Q: What does r²SCAN give for InTe (Fm-3m) (-3% uniaxial strain along [111])?
A: The density of states within about 0.2 eV of the Fermi level is 0.470 states/eV per atom, the mean Fermi velocity is 9.548 10⁵ m/s, the energy relative to the unstrained cell is 3.601 meV/atom and the uniaxial stress, positive in tension is -1.219 GPa.

Task: estimate the r²SCAN result for K4Sc3PaS8 (R-3m).
Answer: magnetic moment 0.11 μB/atom

Q: What does r2SCAN+D3(BJ) give for a 2D form of Hf4ZrSe10 (C2/m) (2 layers)?
A: The cleavage energy is 0.35 J/m2.

Task: estimate the r²SCAN result for Hf2NbPt (P4/mmm).
Answer: unscreened plasma energy of free electrons 5.61 eV, least unscreened plasma energy over polarisations 4.28 eV, lowest plasmon 13.49 eV, plasmonic quality −ε1/ε2 at 633 nm 0.33, sunlight absorbed by an opaque piece 36 % and daylight through a 10 nm film 22 %

Task: estimate the r2SCAN+rVV10 result for Ag2Hg (Immm).
Answer: bulk modulus 98 GPa

Q: What does r2SCAN+U+rVV10 give for VO2Te (C2/m)?
A: The spin polarisation of current is 1 %.

Task: estimate the r²SCAN result for BaCu2V2O8 (I-42d).
Answer: nearest neighbours (V–O) 1.67 Å, nearest neighbours (Cu–O) 1.92 Å and nearest neighbours (Ba–O) 2.75 Å

Q: What does r2SCAN+rVV10 give for CrTa2Se6 (C2/m)?
A: The elastic constant (C11) is 42.3 GPa, the elastic constant (C12) is 17.4 GPa, the elastic constant (C13) is 36.0 GPa, the elastic constant (C22) is 129 GPa, the elastic constant (C23) is 18.5 GPa and the elastic constant (C33) is 61.8 GPa.

Task: estimate the PBEsol+DMFT result for HfZr2VN4 (Cm) (+1.5% uniaxial strain along [100], other dimensions held).
Answer: largest lasting moment of a d shell in the paramagnet 2.076 μB and largest instantaneous moment of a d shell 2.503 μB

Q: What does r2SCAN+rVV10 give for Ca4PI5 (C2/m)?
A: The hole mass (along b) is 0.45 m_e, the hole mass (at 3° from c) is 5.0 m_e and the hole mass (at 3° from the normal to the bc plane) is 19 m_e.

Q: What does r²SCAN give for LiNdSn (P63mc)?
A: The interband ε2 (3 eV) is 9.1 and the interband ε2 (5 eV) is 10.

Task: estimate the r2SCAN+U result for CaSc2MoO6 (P1).
Answer: elastic constant (C44) 73.5 GPa, elastic constant (C55) 71.0 GPa, elastic constant (C66) 73.8 GPa, elastic constant (C14) -4.5 GPa, elastic constant (C15) 7.1 GPa and elastic constant (C16) -10.0 GPa